{"compound": "VMgSiO₄", "space_group": "Imma, #74", "system": "temperature: 300", "method": "r²SCAN+U", "share of the heat-carrying phonons' scattering that is by four-phonon collisions at 300 K by the Boltzmann equation in r2SCAN+U [%]": 4.0, "free path beyond which half of the heat is carried at 300 K by the Boltzmann equation in r2SCAN+U [nm]": 54.3}